Computed values

crystal; symmetry; system; functional; remark; result
tetragonal zinc tin phosphide (100) on top of tetragonal InGaAs2(001) [zincblende (100)]; -; -; r²SCAN+rVV10; not checked against measurements; "valence band offset of ZnSnP2 with respect to InGaAs2 -0.20 eV; conduction band offset of ZnSnP2 with respect to InGaAs2 0.85 eV"
Pt3In4; R-3m, no. 166; -; MACE-MPA-0 (machine-learned potential); -; formation energy from the elements -0.46 eV/atom
BaCa3Sn8; R32, no. 155; -; DFT-r2SCAN; -; "ρ_calc 4.993 g/cc; average nearest-neighbor distance 3.009 angstrom; unit-cell parameter a 10.68 angstrom; c-axis lattice parameter 12.19 angstrom; ⟨d⟩ from the Sn site to its 3 NNs 2.843 angstrom"
HfB2O5; P21/c, no. 14; valence-band holes; HSE06+SOC; -; "(S²σ/τ)_max at T = 300 K 14 ×10¹⁰ W/(m K² s); (S²σ/τ)_max at T = 600 K 18 ×10¹⁰ W/(m K² s); (S²σ/τ)_max at T = 900 K 18 ×10¹⁰ W/(m K² s)"
Ba2GeP2; P21/c, no. 14; -; r²SCAN+rVV10; -; volume 29.4 Å³/atom
InHgBi2Sb2; Pm; -; DFT-HSE06; -; volume 30.7 Å³/atom
Mg2CdO3; P-3m1, no. 164; -; DFT-HSE06; -; "HSE06 Fermi surface complexity factor for electrons 1; HSE06 conduction-band effective mass in the light-mass direction 0.31 mₑ; m_e* (HSE06, heaviest direction) 0.35 mₑ; assured electron Fermi-surface complexity factor N_v*K* at the HSE06 level 1; assured HSE06 electron DOS effective mass 0.33 mₑ; minimum vertical separation between the two lowest conduction bands near the CBM (HSE06, up to 5 eV) 3.86 eV"
KLaMgS3; Pnma, no. 62; -; r²SCAN+rVV10 shifted to the HSE06 gap; -; "refractive index for 589 nm light polarised parallel to the a-axis 2.25; refractive index along the b axis at 589 nm 2.26; refractive index n_c at 589 nm 2.25"
Ba4SrAu5; P4/mmm, no. 123; Cd on the Au site (CdAu) (site 1 of 3), Cd doping level: 20%; DFT-HSE06; -; electronic density of states near the Fermi level (within about 0.4 eV) 0.680 states/eV per atom
Mg3La2O6; R3m, no. 160; -; HSEsol; -; electron effective mass 0.56 mₑ
Ag2ZnF8; P4/mcc; -; DFT-r2SCAN; -; "K/μ 1.77; longitudinal sound velocity 3.93 km s⁻¹; transverse speed of sound 2.23 km s⁻¹; Debye-averaged speed of sound 2.48 km s⁻¹; T_D 311 K; minimum lattice contribution to the thermal conductivity 0.83 W m⁻¹ K⁻¹"
NaSr3BiO6; R-3c, no. 167; at a temperature of 600 K; DFT-r2SCAN; -; "cutoff frequency for 50% of the phonon heat transport in 100 nm grains 60 cm-1; cutoff frequency for 90% of the phonon heat transport in 100 nm grains 168 cm-1"
Mg12RhCu6; Im-3, no. 204; -; DFT-r2SCAN; -; "reflectance at 450 nm 75 %; reflectance at 550 nm 78 %; reflectance at 633 nm 79 %; reflectance at 650 nm 80 %"
LaMg2Zn; F-43m, no. 216; -; DFT-r2SCAN; -; "bare conduction-electron plasma energy E_p 4.43 eV; lowest plasmon energy 11.51 eV; onset of interband transitions 0.56 eV; solar energy absorption of an opaque layer 42 %; T_lum (film thickness 10 nm) 15 %; average interband ε₂ between 800 and 2500 nm 17"
CaPa2F11; Ibam, no. 72; -; DFT-r2SCAN; -; "saturation magnetization 0.048 T; spin polarisation P(E_F) 100 %"
ScPt6Bi; P4/mmm, no. 123; -; DFT-HSE06; -; calculated E_g 0.00 eV